Simulation summary

Rb<sub>5</sub>Np<sub>2</sub>Cl<sub>12</sub> (P-1), recoil-free γ-ray resonance absorption by neptunium-237 | DFT (r2SCAN) | Np Mössbauer shift δ (w.r.t. NpAl<sub>2</sub>) 15 mm/s
KNpF<sub>4</sub> (Cmmm), recoil-free γ-ray resonance absorption by neptunium-237 | DFT (r2SCAN) | Np Mössbauer shift δ (w.r.t. NpAl<sub>2</sub>) 38 mm/s
Na<sub>3</sub>Ac<sub>2</sub>NpTe<sub>6</sub> (C2/m), recoil-free γ-ray resonance absorption by neptunium-237 | r2SCAN+rVV10 | Np Mössbauer shift δ (w.r.t. NpAl<sub>2</sub>) 26 mm/s
NaTl<sub>3</sub>Np<sub>3</sub>S<sub>8</sub> (R-3m), recoil-free γ-ray resonance absorption by neptunium-237 | r2SCAN+rVV10 | Np Mössbauer shift δ (w.r.t. NpAl<sub>2</sub>) -3 mm/s
Tl<sub>2</sub>NpO<sub>2</sub>Cl<sub>4</sub> (C2/m), recoil-free γ-ray resonance absorption by neptunium-237 | DFT (r2SCAN) | Np Mössbauer shift δ (w.r.t. NpAl<sub>2</sub>) -44 mm/s
RbK2NpCl6 (P21/c), 237Np Mössbauer spectrum | DFT (r2SCAN) | Np Mössbauer shift δ (w.r.t. NpAl<sub>2</sub>) 30 mm/s
Rb<sub>2</sub>Np<sub>2</sub>S<sub>5</sub> (Cmce), recoil-free γ-ray resonance absorption by neptunium-237 | r2SCAN+rVV10 | Np Mössbauer shift δ (w.r.t. NpAl<sub>2</sub>) 1 mm/s
CsK2NpCl6 (P21/c), 237Np Mössbauer spectrum | DFT (r2SCAN) | Np Mössbauer shift δ (w.r.t. NpAl<sub>2</sub>) 30 mm/s